Simulation summary

TM gives Mn1 Sn1 Zn1 in No. 129 (remark: not the ground state) a net magnetization of 1.04 Bohr magnetons per atom.

r2SCAN gives Au1 I4 Rb2 in No. 65 a net magnetization of 0.00 Bohr magnetons per atom.